DFT results

B5AlP5As [No. 156] by DFT (PBEsol) -> volume 13.1 A^3/atom
KSbS2(110) slab [No. 15], K termination above S by r2SCAN+rVV10 -> isotropic surface stress f (tensile positive) 0.2 N/m
TiZr2N(103) slab [No. 71] by DFT (PBEsol) -> work function φ 3.64 eV
AgNbO3/Na0.5K0.5TaO3 on AgNbO3(001) by a dielectric-dependent hybrid + spin-orbit coupling (remark: this method failed a lab check: barrier for electrons) -> electron barrier from AgNbO3 into Na0.5K0.5TaO3 0.715 eV
Cu2AcLa3O8 [No. 99] by HSE06 hybrid DFT -> max abs(m) in Cu atomic spheres 0.65 μ_B
ordered Zn0.5Cd0.5At2 [No. 17] by HSEsol -> calculated E_gap 2.59 eV
YB2 (11-20) deposited on cubic GaN (110) by r2SCAN+rVV10 (remark: this method failed a lab check: work of separation) -> ideal work of separation (W_sep) 2.48 J m⁻²
InZnZrHf [No. 99], at the lattice parameters of HfTiZnIn by DFT (PBEsol) -> lowest Γ-point phonon frequency excluding acoustic modes (imaginary reported as negative) 101.4 cm⁻¹